Simulation summary

Hole-type charge carriers in olivine-type magnesium thioaluminate was studied in HSE06+SOC, where its highest power factor over relaxation time (300 K) equals 18 ×10¹⁰ W/(m K² s), its highest power factor over relaxation time (600 K) equals 39 ×10¹⁰ W/(m K² s) and its highest power factor over relaxation time (900 K) equals 48 ×10¹⁰ W/(m K² s).
Electrons as charge carriers in NH$_4$Be$_2$(BO$_3$)F$_2$ (ABBF) (space group R3, #146) was studied in HSE06+SOC, where its highest power factor over relaxation time (300 K) equals 3.2 ×10¹⁰ W/(m K² s), its highest power factor over relaxation time (600 K) equals 8.9 ×10¹⁰ W/(m K² s) and its highest power factor over relaxation time (900 K) equals 16 ×10¹⁰ W/(m K² s).
Hole-type charge carriers in NaCl-type samarium bismuthide was studied in r2SCAN+SOC (remark: The undoped crystal's own electrons and holes change the coefficient by 10 μV/K or more up to 10²¹ per cm³ at 300 K, up to 10²¹ at 600 K and up to 10²¹ at 900 K, and the second set's often at heavier doping and lower temperature too. Those values, of which some even have their sign reversed, hang on the overlap, and on giving electrons and holes the same relaxation time. r2SCAN can close a real gap. In the DFT code and without spin-orbit coupling, HSE06 gives these bands no gap), where its highest power factor over relaxation time (300 K) equals 0.020 ×10¹⁰ W/(m K² s), its highest power factor over relaxation time (600 K) equals 0.44 ×10¹⁰ W/(m K² s) and its highest power factor over relaxation time (900 K) equals 1.3 ×10¹⁰ W/(m K² s).
Within HSE06+SOC, hole-type charge carriers in Bi$_2$OSr$_4$ (space group I4mm, #107) is found to have a highest power factor over relaxation time (300 K) of 4.7 ×10¹⁰ W/(m K² s), a highest power factor over relaxation time (600 K) of 13 ×10¹⁰ W/(m K² s) and a highest power factor over relaxation time (900 K) of 20 ×10¹⁰ W/(m K² s).
Hole-type charge carriers in H$_4$K$_2$Pd (space group I4/mmm, #139) was studied in HSE06+SOC (remark: The holes are so heavy that they may hop rather than move in bands, which the calculation assumes), where its highest power factor over relaxation time (300 K) equals 12 ×10¹⁰ W/(m K² s), its highest power factor over relaxation time (600 K) equals 14 ×10¹⁰ W/(m K² s) and its highest power factor over relaxation time (900 K) equals 12 ×10¹⁰ W/(m K² s).
Within HSE06+SOC, hole-type charge carriers in SrC$_2$O$_4$·H$_2$O (space group P$\bar{1}$, #2) (remark: The holes are so heavy that they may hop rather than move in bands, which the calculation assumes) is found to have a highest power factor over relaxation time (300 K) of 14 ×10¹⁰ W/(m K² s), a highest power factor over relaxation time (600 K) of 16 ×10¹⁰ W/(m K² s) and a highest power factor over relaxation time (900 K) of 16 ×10¹⁰ W/(m K² s).
Within r2SCAN+SOC, holes in UOF4 (space group R3m) (remark: The holes are so heavy that they may hop rather than move in bands, which the calculation assumes) is found to have a highest power factor over relaxation time (300 K) of 3.5 ×10¹⁰ W/(m K² s), a highest power factor over relaxation time (600 K) of 3.6 ×10¹⁰ W/(m K² s) and a highest power factor over relaxation time (900 K) of 3.4 ×10¹⁰ W/(m K² s).
Holes in Ag4Bi2O5 (space group Pnna) was studied in r2SCAN+SOC, where its highest power factor over relaxation time (300 K) equals 10 ×10¹⁰ W/(m K² s), its highest power factor over relaxation time (600 K) equals 13 ×10¹⁰ W/(m K² s) and its highest power factor over relaxation time (900 K) equals 14 ×10¹⁰ W/(m K² s).
Within HSE06+SOC, electrons as charge carriers in BeHg$_3$Se$_4$ (space group I$\bar{4}$2m, #121) is found to have a highest power factor over relaxation time (300 K) of 1.1 ×10¹⁰ W/(m K² s), a highest power factor over relaxation time (600 K) of 2.8 ×10¹⁰ W/(m K² s) and a highest power factor over relaxation time (900 K) of 5.2 ×10¹⁰ W/(m K² s).
Hole-type charge carriers in GaO$_6$SbSr$_2$ (space group Fm$\bar{3}$m, #225) was studied in HSE06+SOC, where its highest power factor over relaxation time (300 K) equals 30 ×10¹⁰ W/(m K² s), its highest power factor over relaxation time (600 K) equals 61 ×10¹⁰ W/(m K² s) and its highest power factor over relaxation time (900 K) equals 78 ×10¹⁰ W/(m K² s).
Hole-type charge carriers in beta-quartz-type aluminum orthophosphate was studied in HSE06+SOC, where its highest power factor over relaxation time (300 K) equals 23 ×10¹⁰ W/(m K² s), its highest power factor over relaxation time (600 K) equals 29 ×10¹⁰ W/(m K² s) and its highest power factor over relaxation time (900 K) equals 30 ×10¹⁰ W/(m K² s).
Within r2SCAN+SOC, electrons as charge carriers in ZnZrO$_3$ (zinc zirconate) (space group R$\bar{3}$c, #167) is found to have a highest power factor over relaxation time (300 K) of 5.3 ×10¹⁰ W/(m K² s), a highest power factor over relaxation time (600 K) of 19 ×10¹⁰ W/(m K² s) and a highest power factor over relaxation time (900 K) of 38 ×10¹⁰ W/(m K² s).